Simulation summary

formula	space group	system	functional	remark	formation energy per atom [eV atom⁻¹]	expt.
(NH4)2Cu3(PO3F)4	P2_1/c	-	r²SCAN+rVV10	-	-1.7	-
auricupride (Cu3Au)	-	-	vdW-DF-cx	-	0.0	formation enthalpy -26.8 kJ/mol (L12)
Ga3S4	Cmcm	-	r²SCAN+rVV10	-	-0.8	-
Ir2AuB2	I4/mmm	-	r2SCAN	-	-0.2	-
Bi4P3Te	Pm	-	r2SCAN	-	0.1	-
TiPd8Zn2	C2/m	-	r2SCAN	-	-0.5	-
LiKHgTe	F-43m	-	MS-B86bl	-	-0.6	-
HfZrSnO6	P2_1/c	nonmagnetic calculation	r²SCAN+rVV10	-	-3.2	-
Hf3TaN2	Cmcm	-	r2SCAN	-	-1.2	-
C13H17NO4	P-1	-	r²SCAN+rVV10	-	-0.3	-
Sr2Ni3N2	Cmce	-	r2SCAN	-	-0.5	-
AgCu2Al	P4/mmm	-	r2SCAN	-	-0.1	-
Cu3RuO4	Cmmm	-	r2SCAN	-	-0.7	-
Mg2PdAl3	P6_3/mmc	-	r2SCAN	-	-0.4	-
CaCu2O2	I4_1/amd	-	r2SCAN	-	-1.5	-
CsTl2MnBr8	P2/m	-	r²SCAN+U+rVV10	-	-0.9	-
LiZrCu4	F-43m	-	MS-PBEl	-	-0.1	-
Nb3Fe3Ni3In2Ga	Imm2	-	MACE-MPA-0 (machine-learned potential)	-	-0.1	-
LuNiSi2	Cmcm	-	SevenNet-l3i5 (machine-learned potential)	doubtful: it relaxed to a cell whose proportions differ from the given one's by over 8%	-0.7	-
SrLaAgSe3	P2_1/m	-	r²SCAN+rVV10	-	-1.8	-
NbAl4	Cmcm	-	r2SCAN	-	-0.3	-
La4Ru2In5	P2/m	-	r2SCAN	-	-0.5	-
CaNiLiGa	R3m	-	r2SCAN	-	-0.3	-
C17H15NO4	P1	-	HSE06+D3(BJ)	doubtful: it includes the strain energy of another functional's geometry	-0.1	-